Au3Pd12Ti [P4/mmm] was studied in r²SCAN, where its magnetic moment equals 0.1 μB per atom.